Computed values

At the r2SCAN level, triclinic AgMgSb (P-1) shows a conventional cell volume of 568.8 Å³ and a number of atoms in the cell of 24.

At the r2SCAN level, tetragonal Ca2MgSn (P4/mmm) shows a volume of the conventional unit cell of 113.4 Å³ and a number of formula units Z of 1.

At the r2SCAN level, tetragonal As4CoCu3La2 (P-4m2) shows a unit-cell volume (Z = 1) of 181.2 Å³.

According to PBE, orthorhombic AgH8InNa4 (Cmmm) has a unit cell volume of 426.0 Å³, a number of formula units Z of 2 and a volume per atom of 15.21 Å³.

According to rSCAN, Mg3BN3 (P4/mmm) has a unit cell volume of 73.90 Å³, a number of formula units Z of 1 and a volume per atom of 10.56 Å³.

At the r2SCAN level, tetragonal In8Zn (I4/mmm) shows a cell volume V of 449.1 Å³ and a number of atoms in the cell of 18.

According to r2SCAN, tetragonal NbPdTi2 (P4/mmm) has a conventional cell volume of 64.72 Å³ and a number of atoms in the cell of 4.

At the r²SCAN50 level, cubic perovskite CaSnO3 (Pm-3m) shows a cell volume of 62.36 Å³, a number of formula units Z of 1 and a volume per atom of 12.47 Å³.

According to r2SCAN, rhombohedral HfSb2Sc (R-3m) has a volume of the conventional unit cell (hexagonal axes) of 297.2 Å³, a number of atoms in the cell of 12 and a volume per atom of 24.77 Å³.

At the rMS-RPBEl level, tetragonal AlBP2 (P-4m2) shows a unit cell volume of 128.1 Å³, a number of atoms in the cell of 8 and a volume per atom of 16.01 Å³.

According to r2SCAN, orthorhombic B3CoV (Cmcm) has a cell volume (20 atoms) of 162.2 Å³.

According to PBEsol, orthorhombic Cu5GePt2 (Pbam) has a volume of the unit cell (16 atoms) of 203.4 Å³.

At the r²SCAN+rVV10 level, Y3Zr2Sb3 (P63/mcm) shows a unit-cell volume (Z = 2) of 400.2 Å³ and a volume per atom of 25.01 Å³.

According to PBEsol, rhombohedral CaCl6In2Pb (R3) has a volume of the unit cell (hexagonal axes, 30 atoms) of 926.6 Å³.

According to PET-OMat-S (machine-learned potential), Ta5Nb3Ru (Imm2) has a conventional cell volume (Z = 2) of 318.7 Å³.

According to MS1, cubic Au5Lu (F-43m) has a unit-cell volume of 442.3 Å³ and a number of formula units Z of 4.

At the PBEsol level, rhombohedral MoZn2 (R-3m) shows a unit-cell volume (hexagonal axes) of 129.7 Å³, a number of formula units Z of 3 and a volume per atom of 14.42 Å³.

According to PBE+D3, otavite (CCdO3) (R-3c) has a volume of the conventional unit cell (hexagonal axes) of 351.9 Å³, a number of formula units Z of 6 and a volume per atom of 11.73 Å³.

At the r2SCAN level, FeNi4Rh (Amm2) shows a volume of the conventional unit cell (Z = 2) of 136.7 Å³.

At the r2SCAN level, cubic AgMgSn (F-43m) shows a cell volume (12 atoms) of 272.1 Å³ and a volume per atom of 22.67 Å³.

According to r²SCAN-L, rock-salt CTi has a cell volume V (8 atoms) of 81.27 Å³ and a volume per atom of 10.16 Å³.

According to r2SCAN, hexagonal Ga3Mg3Pt2Zn (P-62m) has a unit-cell volume (Z = 1) of 146.1 Å³ and a volume per atom of 16.23 Å³.

At the MACE-MPA-0 (machine-learned potential) level, tetragonal Ga2Ni (P4/mmm) shows a unit cell volume of 46.69 Å³ and a number of formula units Z of 1.

At the SevenNet-l3i5 (machine-learned potential) level, HfZr3C4 (Pm-3m) shows a unit cell volume (8 atoms) of 104.2 Å³.